Formula	Symmetry	System	Method	Result
NiCdF6	R-3	ε_[0001] = -1%, uniaxial	HSE06+BSE	spectral position of the lowest-energy bright exciton 3.000 eV
Ce3Pt4Ge2Si2	Immm	under 6 GPa pressure	hybrid DFT (HSE06)	highest spin magnetic moment among all atomic sites 0.964 μ_B